DFT results

With PBE, we obtain for La2LuAl3O9 [Cmmm] a volume of the unit cell (30 atoms) of 322.2 Å³ and a volume per atom of 10.74 Å³.

Calculations on AlNi [Imma] with HISS yield a unit cell volume of 93.82 Å³ and a number of atoms in the cell of 8.

With r2SCAN, we obtain for rock-salt YSb [Fm-3m] a volume of the conventional unit cell of 238.9 Å³ and a number of atoms in the cell of 8.

Calculations on VTaSe4 [P-6m2] with PBE+D3(BJ) yield a unit cell volume of 122.3 Å³ and a number of formula units Z of 1.

Calculations on TiZrHf2N4 [P-6m2] with r2SCAN yield a conventional cell volume (8 atoms) of 89.83 Å³ and a volume per atom of 11.23 Å³.

Calculations on Ge3C [P-3m1] with GFN1-xTB (tight binding) yield a cell volume (8 atoms) of 155.2 Å³ and a volume per atom of 19.40 Å³.

Calculations on Hg2MgSTe2 [Cm] with MACE-MPA-0 (machine-learned potential) yield a unit cell volume of 390.5 Å³ and a number of formula units Z of 2.

With r2SCAN+SOC, we obtain for Ag3BiSe4 [I-42m] a unit cell volume of 453.2 Å³ and a number of formula units Z of 2.

Calculations on TiAuAgCs2S4 [C222] with r2SCAN+SOC yield a volume of the conventional unit cell of 500.1 Å³ and a number of formula units Z of 2.

With PBE, we obtain for NiTh [P2_1/m] a conventional cell volume (Z = 6) of 259.3 Å³.

Calculations on AlIrO6H6 [P2_1] with r2SCAN yield a unit cell volume of 199.9 Å³ and a number of formula units Z of 2.

With HSE06, we obtain for TeSeO4 [Ima2] a cell volume V (24 atoms) of 388.6 Å³ and a volume per atom of 16.19 Å³.